At the r²SCAN level, Ca3Ni6PtC2 (space group R-3m) shows a n(Ni 3d) per atom summed over filled states of 8.8, a centroid of the occupied Ni 3d PDOS (EF = 0) of -2.19 eV, a n(Pt 5d) per atom summed over filled states of 9.3, a centroid of the occupied Pt 5d PDOS (EF = 0) of -3.44 eV, a n(C 2p) per atom summed over filled states of 3.6 and a centroid of the occupied C 2p PDOS (EF = 0) of -5.52 eV. At the r²SCAN level, Ni2RhSe4 (space group Imma) shows a n(Ni 3d) per atom summed over filled states of 8.7, a centroid of the occupied Ni 3d PDOS (EF = 0) of -2.25 eV, a n(Rh 4d) per atom summed over filled states of 8.0, a centroid of the occupied Rh 4d PDOS (EF = 0) of -2.87 eV, a n(Se 4p) per atom summed over filled states of 4.4 and a centroid of the occupied Se 4p PDOS (EF = 0) of -4.00 eV. At the r²SCAN level, PbUO2(SeO3)2 (space group Pmc21) shows a n(U 5f) per atom summed over filled states of 2.5, a mean energy of the filled uranium 5f states measured from the valence band edge of -2.01 eV, a n(Se 4p) per atom summed over filled states of 2.1, a mean energy of the filled selenium 4p states measured from the valence band edge of -4.66 eV, a n(O 2p) per atom summed over filled states of 4.7 and a mean energy of the filled oxygen 2p states measured from the valence band edge of -2.58 eV. According to r²SCAN+rVV10, BaN2Br2 (space group P-3m1) has a n(Ba 5p) per atom summed over filled states of 6.0, a mean energy of the filled barium 5p states measured from the valence band edge of -10.84 eV, a n(N 2p) per atom summed over filled states of 3.1, a mean energy of the filled nitrogen 2p states measured from the valence band edge of -5.44 eV, a n(Br 4p) per atom summed over filled states of 5.8 and a mean energy of the filled bromine 4p states measured from the valence band edge of -0.58 eV. According to r²SCAN, La3Mo4O16F (space group P-1) has a n(La 5d) per atom summed over filled states of 1.0, a mean energy of the filled lanthanum 5d states measured from the valence band edge of -2.84 eV, a n(La 4f) per atom summed over filled states of 0.2, a mean energy of the filled lanthanum 4f states measured from the valence band edge of -1.83 eV, a n(Mo 4d) per atom summed over filled states of 3.4 and a mean energy of the filled molybdenum 4d states measured from the valence band edge of -3.57 eV. At the r²SCAN level, CsNaNbOF5 (space group Pbcn) shows a n(Cs 5p) per atom summed over filled states of 6.0, a mean energy of the filled cesium 5p states measured from the valence band edge of -4.68 eV, a n(Nb 4d) per atom summed over filled states of 2.3, a mean energy of the filled niobium 4d states measured from the valence band edge of -2.95 eV, a n(O 2p) per atom summed over filled states of 4.7 and a mean energy of the filled oxygen 2p states measured from the valence band edge of -0.39 eV. At the r²SCAN+rVV10 level, RbSnS4 (space group P21/c) shows a n(Rb 4p) per atom summed over filled states of 6.0, a mean energy of the filled rubidium 4p states measured from the valence band edge of -10.48 eV, a n(Sn 5s) per atom summed over filled states of 1.2, a mean energy of the filled tin 5s states measured from the valence band edge of -8.04 eV, a n(Sn 5p) per atom summed over filled states of 2.0 and a n(S 3p) per atom summed over filled states of 4.5. According to r²SCAN, Na2Yb2B2TeO10 (space group P21/c) has a n(Yb 5d) per atom summed over filled states of 1.2, a mean energy of the filled ytterbium 5d states measured from the valence band edge of -3.20 eV, a n(Yb 4f) per atom summed over filled states of 13, a mean energy of the filled ytterbium 4f states measured from the valence band edge of -1.20 eV, a n(B 2p) per atom summed over filled states of 1.0 and a mean energy of the filled boron 2p states measured from the valence band edge of -4.46 eV. At the r²SCAN+rVV10 level, C18H8F16I2N4 (space group P-1) shows a n(I 5p) per atom summed over filled states of 4.9, a mean energy of the filled iodine 5p states measured from the valence band edge of -1.02 eV, a n(F 2p) per atom summed over filled states of 5.2 and a mean energy of the filled fluorine 2p states measured from the valence band edge of -6.27 eV. At the r²SCAN level, Sr2Pd4GaGe3 (space group P-4m2) shows a n(Pd 4d) per atom summed over filled states of 9.3, a centroid of the occupied Pd 4d PDOS (EF = 0) of -3.50 eV, a n(Ga 4s) per atom summed over filled states of 1.3, a centroid of the occupied Ga 4s PDOS (EF = 0) of -6.26 eV, a n(Ga 4p) per atom summed over filled states of 2.2 and a centroid of the occupied Ga 4p PDOS (EF = 0) of -2.85 eV. At the r²SCAN level, YSc3Ni2 (space group Pmc21) shows a n(Y 4d) per atom summed over filled states of 2.3, a centroid of the occupied Y 4d PDOS (EF = 0) of -1.74 eV, a n(Sc 3d) per atom summed over filled states of 1.8, a centroid of the occupied Sc 3d PDOS (EF = 0) of -1.46 eV, a n(Ni 3d) per atom summed over filled states of 8.9 and a centroid of the occupied Ni 3d PDOS (EF = 0) of -2.14 eV. According to r²SCAN, Sc2Au4Al3 (space group Cmce) has a n(Sc 3d) per atom summed over filled states of 1.8, a centroid of the occupied Sc 3d PDOS (EF = 0) of -2.09 eV, a n(Au 5d) per atom summed over filled states of 9.6, a centroid of the occupied Au 5d PDOS (EF = 0) of -5.70 eV, a n(Al 3p) per atom summed over filled states of 2.6 and a centroid of the occupied Al 3p PDOS (EF = 0) of -3.84 eV. According to r²SCAN, Cs3GdSb2O6 (space group P-3m1) has a n(Sb 5s) per atom summed over filled states of 1.3, a mean energy of the filled antimony 5s states measured from the valence band edge of -6.54 eV, a n(Sb 5p) per atom summed over filled states of 1.8, a mean energy of the filled antimony 5p states measured from the valence band edge of -3.11 eV, a n(O 2p) per atom summed over filled states of 5.1 and a mean energy of the filled oxygen 2p states measured from the valence band edge of -2.12 eV. At the r²SCAN+rVV10 level, ZnGa2Te2Se2 (space group P1) shows a n(Zn 3d) per atom summed over filled states of 10, a mean energy of the filled zinc 3d states measured from the valence band edge of -6.85 eV, a n(Ga 4s) per atom summed over filled states of 1.1, a mean energy of the filled gallium 4s states measured from the valence band edge of -7.12 eV, a n(Ga 4p) per atom summed over filled states of 1.8 and a n(Te 5s) per atom summed over filled states of 1.7. At the r²SCAN level, Ti2TaZn (space group P4/mmm) shows a n(Ti 3d) per atom summed over filled states of 3.0, a centroid of the occupied Ti 3d PDOS (EF = 0) of -1.21 eV, a n(Ta 5d) per atom summed over filled states of 4.2, a centroid of the occupied Ta 5d PDOS (EF = 0) of -1.43 eV, a n(Zn 3d) per atom summed over filled states of 9.9 and a centroid of the occupied Zn 3d PDOS (EF = 0) of -7.13 eV. At the r²SCAN level, Sc2IrGa2 (space group P4/mbm) shows a n(Ga 4p) per atom summed over filled states of 2.5 and a centroid of the occupied Ga 4p PDOS (EF = 0) of -2.51 eV. At the r²SCAN level, LaAu2Sn3 (space group C2/m) shows a n(La 5d) per atom summed over filled states of 2.3, a centroid of the occupied La 5d PDOS (EF = 0) of -2.73 eV, a n(La 4f) per atom summed over filled states of 0.2, a centroid of the occupied La 4f PDOS (EF = 0) of -1.85 eV, a n(Au 5d) per atom summed over filled states of 9.6 and a centroid of the occupied Au 5d PDOS (EF = 0) of -5.12 eV. According to r²SCAN+rVV10, YSc2Te4 (space group C2/m) has a n(Y 4d) per atom summed over filled states of 2.0, a n(Sc 3d) per atom summed over filled states of 1.7, a centroid of the occupied Sc 3d PDOS (EF = 0) of -3.00 eV, a n(Te 5s) per atom summed over filled states of 1.7, a centroid of the occupied Te 5s PDOS (EF = 0) of -11.89 eV and a n(Te 5p) per atom summed over filled states of 4.6. At the r²SCAN level, Ca3ZrZn4 (space group P4/mmm) shows a n(Zr 4d) per atom summed over filled states of 3.6, a centroid of the occupied Zr 4d PDOS (EF = 0) of -1.68 eV, a n(Zn 3d) per atom summed over filled states of 10 and a centroid of the occupied Zn 3d PDOS (EF = 0) of -7.22 eV. According to r²SCAN, La6Ni2Pd (space group Immm) has a n(Pd 4d) per atom summed over filled states of 9.2 and a centroid of the occupied Pd 4d PDOS (EF = 0) of -3.13 eV. According to r²SCAN+rVV10, Cr2Te2BrCl (space group Pmm2) has a n(Br 4p) per atom summed over filled states of 5.4, a centroid of the occupied Br 4p PDOS (EF = 0) of -3.28 eV, a n(Cl 3p) per atom summed over filled states of 5.5 and a centroid of the occupied Cl 3p PDOS (EF = 0) of -3.87 eV. According to r²SCAN, Cs2PbF4 (space group I4/mmm) has a n(F 2p) per atom summed over filled states of 5.7 and a mean energy of the filled fluorine 2p states measured from the valence band edge of -3.32 eV. At the r²SCAN+rVV10 level, Sb3O2S2 (space group C2/m) shows a n(S 3p) per atom summed over filled states of 4.6 and a centroid of the occupied S 3p PDOS (EF = 0) of -2.89 eV. At the r²SCAN level, Pd2In2Sn (space group Pmmn) shows a n(Sn 5s) per atom summed over filled states of 1.4, a centroid of the occupied Sn 5s PDOS (EF = 0) of -7.62 eV, a n(Sn 5p) per atom summed over filled states of 2.5 and a centroid of the occupied Sn 5p PDOS (EF = 0) of -3.72 eV. At the r²SCAN+rVV10 level, Ce2SnBr8 (space group C2/m) shows a n(Br 4p) per atom summed over filled states of 5.3 and a mean energy of the filled bromine 4p states measured from the valence band edge of -2.97 eV. According to r²SCAN, LaAuInGa2 (space group Imm2) has a n(La 5d) per atom summed over filled states of 2.1, a centroid of the occupied La 5d PDOS (EF = 0) of -2.37 eV, a n(La 4f) per atom summed over filled states of 0.2, a centroid of the occupied La 4f PDOS (EF = 0) of -1.58 eV, a n(Au 5d) per atom summed over filled states of 9.5 and a centroid of the occupied Au 5d PDOS (EF = 0) of -5.32 eV. According to r²SCAN, Y3Ni2Sn3 (space group Cmcm) has a n(Y 4d) per atom summed over filled states of 2.1, a centroid of the occupied Y 4d PDOS (EF = 0) of -2.22 eV, a n(Ni 3d) per atom summed over filled states of 8.9, a centroid of the occupied Ni 3d PDOS (EF = 0) of -1.83 eV, a n(Sn 5s) per atom summed over filled states of 1.4 and a centroid of the occupied Sn 5s PDOS (EF = 0) of -7.84 eV. At the r²SCAN level, V11W2 (space group R-3m) shows a n(V 3d) per atom summed over filled states of 4.0, a centroid of the occupied V 3d PDOS (EF = 0) of -1.53 eV, a n(W 5d) per atom summed over filled states of 5.0 and a centroid of the occupied W 5d PDOS (EF = 0) of -2.27 eV. According to r²SCAN+rVV10, Rb4Y3PuSe8 (space group R-3m) has a n(Rb 4p) per atom summed over filled states of 6.0, a mean energy of the filled rubidium 4p states measured from the valence band edge of -11.34 eV, a n(Y 4d) per atom summed over filled states of 1.7, a n(Pu 6d) per atom summed over filled states of 2.0, a n(Pu 5f) per atom summed over filled states of 5.3 and a mean energy of the filled plutonium 5f states measured from the valence band edge of -0.58 eV. At the r²SCAN level, Pd6AlBi (space group P4/mmm) shows a n(Bi 6p) per atom summed over filled states of 2.9 and a centroid of the occupied Bi 6p PDOS (EF = 0) of -4.61 eV. According to r²SCAN, CuGa2 (space group I4/mcm) has a n(Cu 3d) per atom summed over filled states of 9.7, a centroid of the occupied Cu 3d PDOS (EF = 0) of -3.86 eV, a n(Ga 4s) per atom summed over filled states of 1.2, a centroid of the occupied Ga 4s PDOS (EF = 0) of -5.79 eV, a n(Ga 4p) per atom summed over filled states of 2.1 and a centroid of the occupied Ga 4p PDOS (EF = 0) of -4.19 eV. At the r²SCAN+U level, CoFe(PO4)F (space group Cc) shows a n(O 2p) per atom summed over filled states of 5.1, a mean energy of the filled oxygen 2p states measured from the valence band edge of -4.73 eV, a n(F 2p) per atom summed over filled states of 5.7 and a mean energy of the filled fluorine 2p states measured from the valence band edge of -5.20 eV.